First-principles data

Task: estimate the optB88-vdW result for rhombohedral Al₂W₅ (space group R3̄m, no. 166).
Answer: volume of the unit cell (hexagonal axes, 21 atoms) 332.3 Å³

Q: What does HSE06 give for GdZn2Al2 (space group I4/mmm)?
A: The volume of the unit cell is 187.6 Å³ and the number of atoms in the cell is 10.

Task: estimate the r2SCAN result for tetragonal Ag₉Ga₂Sn (space group P4/mmm, no. 123).
Answer: volume of the unit cell 211.0 Å³ and number of atoms in the cell 12

Q: What does r2SCAN give for monoclinic Zn₃SSe₂ (space group Cc, no. 9)?
A: The volume of the unit cell is 518.6 Å³, the number of atoms in the cell is 24 and the volume per atom is 21.61 Å³.

Task: estimate the vdW-DF3-opt1 result for Mo2Rh12SnGe (space group I4/mmm).
Answer: volume of the unit cell 454.1 Å³ and number of formula units Z 2

Q: What does r2SCAN give for orthorhombic ordered In₀.₆Ga₀.₄As₀.₃P₀.₃Sb₀.₄ (space group C222, no. 21)?
A: The volume of the unit cell (40 atoms) is 1110 Å³ and the volume per atom is 27.75 Å³.

Q: What does MACE-MPA-0 (machine-learned potential) give for La3Ag2NiSn3 (space group P-62m)?
A: The volume of the unit cell (9 atoms) is 225.2 Å³.

Q: What does r²SCAN+rVV10 give for monoclinic TiSn₂Se₆ (space group C2/m, no. 12)?
A: The volume of the unit cell is 454.5 Å³ and the number of formula units Z is 2.

Task: estimate the r²SCAN+SOC result for hexagonal GaZn₅ (space group P6̄m2, no. 187).
Answer: volume of the unit cell 89.78 Å³, number of atoms in the cell 6 and volume per atom 14.96 Å³

Q: What does PBEsol give for monoclinic K₂AgAuSe₂ (space group C2/m, no. 12)?
A: The volume of the unit cell is 344.1 Å³ and the number of formula units Z is 2.

Q: What does GFN1-xTB (tight binding) give for tetragonal Ti₃VC₂N₂ (space group P4mm, no. 99)?
A: The volume of the unit cell (8 atoms) is 70.96 Å³.

Q: What does PET-OMAD-S (machine-learned potential) give for orthorhombic Ta₂NbC₃ (space group Immm, no. 71)?
A: The volume of the unit cell (12 atoms) is 131.7 Å³.

Task: estimate the r2SCAN result for tetragonal UAsS (space group P4/nmm, no. 129).
Answer: volume of the unit cell 128.8 Å³, number of atoms in the cell 6 and volume per atom 21.47 Å³

Q: What does PET-MAD-S 1.6 (machine-learned potential) give for Y2ZnSi (space group Amm2)?
A: The volume of the unit cell (8 atoms) is 185.9 Å³.

Q: What does PET-OMat-S (machine-learned potential) give for monoclinic Fe₃CoB₄ (space group Pc, no. 7)?
A: The volume of the unit cell is 127.0 Å³ and the number of formula units Z is 2.

Task: estimate the HSE06 result for hexagonal lanthanum fluoride (space group P6₃/mmc, no. 194).
Answer: volume of the unit cell (Z = 2) 109.9 Å³ and volume per atom 13.74 Å³

Q: What does r2SCAN give for monoclinic AlBP₂O₈ (space group C2, no. 5)?
A: The volume of the unit cell is 281.5 Å³ and the number of atoms in the cell is 24.

Q: What does PET-OMat-S (machine-learned potential) give for tetragonal Al₄P₃Sb (space group I4̄2m, no. 121)?
A: The volume of the unit cell is 366.0 Å³ and the number of formula units Z is 2.

Task: estimate the r2SCAN result for monoclinic In₅P₃As₂ (space group C2, no. 5).
Answer: volume of the unit cell 536.1 Å³ and number of formula units Z 2

Q: What does EAM (force field) give for tetragonal TiTaW₂ (space group P4/mmm, no. 123)?
A: The volume of the unit cell is 66.74 Å³ and the number of atoms in the cell is 4.

Task: estimate the r2SCAN result for orthorhombic Be₂HgSSe₂ (space group Cmc2₁, no. 36).
Answer: volume of the unit cell 467.0 Å³ and number of atoms in the cell 24

Task: estimate the r²SCAN+rVV10 result for orthorhombic Ca₂HgO₃ (space group Immm, no. 71).
Answer: volume of the unit cell 165.3 Å³, number of formula units Z 2 and volume per atom 13.78 Å³

Task: estimate the LDA result for Ti2Zr3WC3 (space group P3m1).
Answer: volume of the unit cell (Z = 1) 129.7 Å³

Q: What does r²SCAN+rVV10 give for PuCl2 (space group P-3m1)?
A: The volume of the unit cell (Z = 1) is 78.87 Å³.

Q: What does PBEsol give for Pb2ZrTiO6 (space group P4mm)?
A: The volume of the unit cell is 134.2 Å³, the number of atoms in the cell is 10 and the volume per atom is 13.42 Å³.

Q: What does r2SCAN give for Ti5Ga (space group P2/m)?
A: The volume of the unit cell (6 atoms) is 99.39 Å³.

Q: What does PBEsol give for Ba4N2BrI (space group R-3m)?
A: The volume of the unit cell (hexagonal axes) is 704.0 Å³, the number of formula units Z is 3 and the volume per atom is 29.33 Å³.

Q: What does r²SCAN+rVV10 give for orthorhombic Cs₂SiICl₃ (space group Pnma, no. 62)?
A: The volume of the unit cell is 1044 Å³, the number of formula units Z is 4 and the volume per atom is 37.30 Å³.

Q: What does PET-OMat-S (machine-learned potential) give for tetragonal AgIrCu (space group P4/nmm, no. 129)?
A: The volume of the unit cell (6 atoms) is 87.78 Å³.

Q: What does r2SCAN give for orthorhombic Ge₁₁As₉ (space group Pnnm, no. 58)?
A: The volume of the unit cell is 3039 Å³, the number of formula units Z is 4 and the volume per atom is 37.99 Å³.

Task: estimate the r2SCAN result for EuHg3 (space group P63/mmc) (remark: not the ground state).
Answer: volume of the unit cell 207.3 Å³ and number of formula units Z 2

Task: estimate the SevenNet-l3i5 (machine-learned potential) result for orthorhombic RbSr₂BiO₅ (space group Immm, no. 71).
Answer: volume of the unit cell (Z = 2) 323.6 Å³